* cobalt digermanide (CoGe2) (space group I4/mcm, No. 140): r2SCAN meta-GGA formation energy relative to the convex hull 130 meV atom⁻¹, cohesive energy per atom 4.10 eV per atom, total density of states (TDOS) at E_F 0.36 per eV per atom, unrenormalized Sommerfeld coefficient γ_0 2.55 mJ/(mol K²), density ρ 8.25 g/cm^3; vs observed: CoGe2 (face-centered orthorhombic): density = 7.5 g/cm³
* Ba2Ta2TeO10 (space group Pbca, No. 61): r2SCAN meta-GGA S_vib(50 K) 34 J/(mol K), S_vib(100 K) 102 J/(mol K), S_vib(200 K) 226 J/(mol K), S_vib(298 K) 330 J/(mol K), S_vib(600 K) 554 J/(mol K), S_vib(1000 K) 735 J/(mol K)
* CoNi6Pd (space group P4/mmm): r2SCAN meta-GGA formation energy relative to the convex hull 29 meV atom⁻¹, cohesive energy per atom 4.57 eV per atom, total density of states (TDOS) at E_F 0.95 per eV per atom, unrenormalized Sommerfeld coefficient γ_0 17.84 mJ/(mol K²), density ρ 9.62 g/cm^3
* PtTi2Se2Te4 (space group P-6m2): PBEsol+DMFT Sommerfeld coefficient γ 12.789 mJ/(mol K²)
* AuIn2Te4 (space group P3m1, No. 156): r2SCAN+rVV10 formation energy relative to the convex hull 105 meV atom⁻¹, cohesive energy per atom 2.95 eV per atom, total density of states (TDOS) at E_F 0.27 per eV per atom, unrenormalized Sommerfeld coefficient γ_0 4.48 mJ/(mol K²), density ρ 6.77 g/cm^3, formation energy with SOC -0.217 eV per atom
* NbV2Ge (space group Ama2): PBEsol+DMFT Sommerfeld coefficient γ 18.988 mJ/(mol K²)
* Ba7Ga4As9 (space group Pmmn, No. 59): r2SCAN+rVV10 formation energy relative to the convex hull 0.0 meV atom⁻¹, cohesive energy per atom 3.88 eV per atom, total density of states (TDOS) at E_F 0.03 per eV per atom, unrenormalized Sommerfeld coefficient γ_0 1.6 mJ/(mol K²), density ρ 5.42 g/cm^3; vs observed: density = 5.4 g/cm³ (orthorhombic, single crystal, calculated from X-ray cell)
* KNb3O8 (space group Cmcm): r2SCAN meta-GGA S_vib(50 K) 19 J/(mol K), S_vib(100 K) 68 J/(mol K), S_vib(200 K) 169 J/(mol K), S_vib(298 K) 253 J/(mol K), S_vib(600 K) 431 J/(mol K), S_vib(1000 K) 576 J/(mol K)
* Rb3Ce3MgS8 (space group R-3m): r2SCAN+rVV10 formation energy relative to the convex hull 57 meV atom⁻¹, cohesive energy per atom 4.69 eV per atom, total density of states (TDOS) at E_F 0.91 per eV per atom, unrenormalized Sommerfeld coefficient γ_0 32.2 mJ/(mol K²), density ρ 3.64 g/cm^3
* La3TlC (space group Pm-3m, No. 221): r2SCAN meta-GGA formation energy relative to the convex hull 0.0 meV atom⁻¹, cohesive energy per atom 4.72 eV per atom, total density of states (TDOS) at E_F 0.55 per eV per atom, unrenormalized Sommerfeld coefficient γ_0 6.50 mJ/(mol K²), density ρ 7.29 g/cm^3, formation energy with SOC -0.440 eV per atom
* V3MnFe2 (space group Cmmm, No. 65): r2SCAN meta-GGA formation energy relative to the convex hull 28 meV atom⁻¹, cohesive energy per atom 4.55 eV per atom, total density of states (TDOS) at E_F 0.44 per eV per atom, unrenormalized Sommerfeld coefficient γ_0 6.24 mJ/(mol K²), density ρ 6.74 g/cm^3
* MgPdF6 (space group P-31c, No. 163): r2SCAN meta-GGA S_vib(50 K) 9.6 J/(mol K), S_vib(100 K) 39.2 J/(mol K), S_vib(200 K) 107.2 J/(mol K), S_vib(298 K) 165.6 J/(mol K), S_vib(600 K) 288.0 J/(mol K), S_vib(1000 K) 385.6 J/(mol K)
* Ta4BTe4 (space group Pbam, No. 55): r2SCAN+rVV10 formation energy relative to the convex hull 10 meV atom⁻¹, cohesive energy per atom 6.03 eV per atom, total density of states (TDOS) at E_F 0.45 per eV per atom, unrenormalized Sommerfeld coefficient γ_0 9.54 mJ/(mol K²), density ρ 9.28 g/cm^3, formation energy with SOC -0.516 eV per atom
* EuBiSb (space group Cmcm, No. 63): r2SCAN+rVV10 formation energy relative to the convex hull 0.0 meV atom⁻¹, cohesive energy per atom 3.40 eV per atom, total density of states (TDOS) at E_F 0.43 per eV per atom, unrenormalized Sommerfeld coefficient γ_0 3.03 mJ/(mol K²), density ρ 8.93 g/cm^3, formation energy with SOC -0.829 eV per atom
* InGa2NAs2 (space group Cm, No. 8): r2SCAN meta-GGA lowest zone-centre optic mode frequency (negative when imaginary) 61.85 cm-1, average linear CTE at 300 K 7.255 ×10⁻⁶ K⁻¹, mean Gruneisen parameter ⟨γ⟩ (300 K) 0.988, C_p at 300 K 134.82 J/(mol K), S(298.15 K) 181.14 J/(mol K)
* La3Ir2Pd2Si4 (space group Immm, No. 71): r2SCAN meta-GGA formation energy relative to the convex hull 0.0 meV atom⁻¹, cohesive energy per atom 5.88 eV per atom, total density of states (TDOS) at E_F 0.61 per eV per atom, unrenormalized Sommerfeld coefficient γ_0 15.7 mJ/(mol K²), density ρ 8.52 g/cm^3, formation energy with SOC -1.067 eV per atom
* Cr2Al (space group P-3m1, No. 164): r2SCAN meta-GGA formation energy relative to the convex hull 8 meV atom⁻¹, cohesive energy per atom 3.68 eV per atom, total density of states (TDOS) at E_F 0.04 per eV per atom, unrenormalized Sommerfeld coefficient γ_0 0.30 mJ/(mol K²), density ρ 5.39 g/cm^3; vs observed: Cr2Al (I4/mmm): density = 5.633 g/cm³ (X-ray)
* Ca2CoIr3Ga4 (space group P-4m2, No. 115): r2SCAN meta-GGA formation energy relative to the convex hull 65 meV atom⁻¹, cohesive energy per atom 4.71 eV per atom, total density of states (TDOS) at E_F 0.47 per eV per atom, unrenormalized Sommerfeld coefficient γ_0 11.2 mJ/(mol K²), density ρ 9.20 g/cm^3, formation energy with SOC -0.526 eV per atom
* Ba3Si4P6 (space group P2_1/m, No. 11): r2SCAN meta-GGA constant-volume heat capacity at 50 K 82 J/(mol K), constant-volume heat capacity at 100 K 159 J/(mol K), constant-volume heat capacity at 200 K 246 J/(mol K), constant-volume heat capacity at 298 K 282 J/(mol K), constant-volume heat capacity at 600 K 312 J/(mol K), constant-volume heat capacity at 1000 K 320 J/(mol K)
* YScFe2CGe2 (010) surface (space group Cm, No. 8), 5.8 Å thick: PBEsol+DMFT Sommerfeld coefficient γ 25.039 mJ/(mol K²)
* In2GaF5 (space group C2/c, No. 15): r2SCAN+rVV10 constant-volume heat capacity at 50 K 61.6 J/(mol K), constant-volume heat capacity at 100 K 108.8 J/(mol K), constant-volume heat capacity at 200 K 156.8 J/(mol K), constant-volume heat capacity at 298 K 176.0 J/(mol K), constant-volume heat capacity at 600 K 192.8 J/(mol K), constant-volume heat capacity at 1000 K 196.8 J/(mol K)
* Zr4AgAuN2 (space group Amm2, No. 38): r2SCAN meta-GGA formation energy relative to the convex hull 17 meV atom⁻¹, cohesive energy per atom 6.02 eV per atom, total density of states (TDOS) at E_F 0.29 per eV per atom, unrenormalized Sommerfeld coefficient γ_0 5.52 mJ/(mol K²), density ρ 8.99 g/cm^3, formation energy with SOC -1.202 eV per atom
* Sr2Ta2O5N (space group P4/mmm): r2SCAN meta-GGA formation energy relative to the convex hull 27 meV atom⁻¹, cohesive energy per atom 6.78 eV per atom, total density of states (TDOS) at E_F 0.18 per eV per atom, unrenormalized Sommerfeld coefficient γ_0 4.4 mJ/(mol K²), density ρ 8.00 g/cm^3, formation energy with SOC -2.928 eV per atom
* NbVCr (space group Imma, No. 74): r2SCAN+DMFT at 600 K with a fixed double counting proportion of states on the magnetic ions at the poorer edge of the DMFT band gap, defined as 0 if the gap is absent or set by a broad band 0.00 %, electronic heat capacity coefficient by DMFT 3.78 mJ/(mol K²)